When Ca₂PdPt₂ (Immm, #71) is calculated with r2SCAN, the relative increase in electrical resistivity with temperature at 300 K is 0.35 % per K, the ρ(77 K) is 3.4 μΩ cm, the lowest 8 nm nanowire resistivity among the three axes at 300 K is 30 μΩ cm, the current-weighted carrier mean free path ℓ (300 K) is 17 nm, the Drude scattering time τ at 300 K is 22 fs and the electronic thermal conductivity κe at 300 K estimated using the Wiedemann-Franz law is 43 W/m-K. We ran r2SCAN on SrMg₂Ag (Cmcm, #63) and found that its relative increase in electrical resistivity with temperature at 300 K is 0.36 % per K, its ρ(77 K) is 2.8 μΩ cm, its lowest 8 nm nanowire resistivity among the three axes at 300 K is 26 μΩ cm, its current-weighted carrier mean free path ℓ (300 K) is 12 nm, its Drude scattering time τ at 300 K is 15 fs and its electronic thermal conductivity κe at 300 K estimated using the Wiedemann-Franz law is 46 W/m-K. We ran r2SCAN on HfZn₂Sn (P4/mmm, #123) and found that its relative increase in electrical resistivity with temperature at 300 K is 0.35 % per K, its ρ(77 K) is 2.1 μΩ cm, its lowest 8 nm nanowire resistivity among the three axes at 300 K is 31 μΩ cm, its current-weighted carrier mean free path ℓ (300 K) is 13 nm, its Drude scattering time τ at 300 K is 12 fs and its electronic thermal conductivity κe at 300 K estimated using the Wiedemann-Franz law is 63 W/m-K. When Ca2PtGe3 (P6/mmm) is calculated with PBEsol + spin-orbit coupling, the relative increase in electrical resistivity with temperature at 300 K is 0.35 % per K, the ρ(77 K) is 8.7 μΩ cm, the lowest 8 nm nanowire resistivity among the three axes at 300 K is 50 μΩ cm, the current-weighted carrier mean free path ℓ (300 K) is 8.8 nm, the Drude scattering time τ at 300 K is 12 fs and the electronic thermal conductivity κe at 300 K estimated using the Wiedemann-Franz law is 16 W/m-K. We ran r2SCAN on Nb₈Ge (Fmmm, #69) and found that its relative increase in electrical resistivity with temperature at 300 K is 0.36 % per K, its ρ(77 K) is 13 μΩ cm, its lowest 8 nm nanowire resistivity among the three axes at 300 K is 73 μΩ cm, its current-weighted carrier mean free path ℓ (300 K) is 2.0 nm, its Drude scattering time τ at 300 K is 5.0 fs and its electronic thermal conductivity κe at 300 K estimated using the Wiedemann-Franz law is 9.5 W/m-K. When YRh₃C (Pm3̄m, #221) is calculated with r2SCAN, the relative increase in electrical resistivity with temperature at 300 K is 0.38 % per K, the ρ(77 K) is 4.1 μΩ cm, the lowest 8 nm nanowire resistivity among the three axes at 300 K is 180 μΩ cm, the current-weighted carrier mean free path ℓ (300 K) is 46 nm, the Drude scattering time τ at 300 K is 50 fs and the electronic thermal conductivity κe at 300 K estimated using the Wiedemann-Franz law is 29 W/m-K. When RhHf₂N₂ (I4/mmm, #139) is calculated with r2SCAN, the relative increase in electrical resistivity with temperature at 300 K is 0.40 % per K, the ρ(77 K) is 2.3 μΩ cm, the lowest 8 nm nanowire resistivity among the three axes at 300 K is 18 μΩ cm, the current-weighted carrier mean free path ℓ (300 K) is 8.8 nm, the Drude scattering time τ at 300 K is 11 fs and the electronic thermal conductivity κe at 300 K estimated using the Wiedemann-Franz law is 45 W/m-K. We ran r2SCAN on MgPd₂ (Pnma, #62) and found that its relative increase in electrical resistivity with temperature at 300 K is 0.36 % per K, its ρ(77 K) is 0.85 μΩ cm, its lowest 8 nm nanowire resistivity among the three axes at 300 K is 15 μΩ cm, its current-weighted carrier mean free path ℓ (300 K) is 39 nm, its Drude scattering time τ at 300 K is 46 fs and its electronic thermal conductivity κe at 300 K estimated using the Wiedemann-Franz law is 150 W/m-K.